Cd₃BeSe₄ (space group #121) | r²SCAN+rVV10 | cell volume V: 399.8 Å³ | number of formula units Z: 2
Ga3SbAs2 (space group I-4m2) | DFT-LDA | cell volume V (Z = 2): 288.4 Å³
CaMgF4 (space group Cmmm) | DFT (PBE) | cell volume V: 165.4 Å³ | number of atoms in the cell: 12
NaScF4 (space group P2/c) | DFT (r2SCAN) | cell volume V: 161.8 Å³ | number of formula units Z: 2
Bi₃O₂ClF₄ (space group #2) | r²SCAN+rVV10 | cell volume V (Z = 2): 334.6 Å³
CoNi₂Cu (space group #99) | DFT (PBE) | cell volume V: 44.56 Å³ | number of formula units Z: 1 | volume per atom: 11.14 Å³
SnSi₄ (space group #63) | DFT (r2SCAN) | cell volume V: 925.6 Å³ | number of formula units Z: 8
Zn (space group Fm-3m) | SCAN | cell volume V (4 atoms): 55.66 Å³
RbTlO₂ (space group #166) | DFT (PBEsol) | cell volume V (hexagonal axes): 199.1 Å³ | number of atoms in the cell: 12
Li₂B₄O₇ (space group #110) | DFT (r2SCAN) | cell volume V (104 atoms): 933.9 Å³ | volume per atom: 8.980 Å³
Sr2CaPd3Si6 (space group C2/m) | DFT (r2SCAN) (remark: doubtful: it relaxed to a cell whose proportions differ from the given one's by over 8%) | cell volume V (Z = 2): 488.2 Å³
Rb2HfCl4Br2 (space group I4/m) | optB88-vdW | cell volume V: 540.9 Å³ | number of formula units Z: 2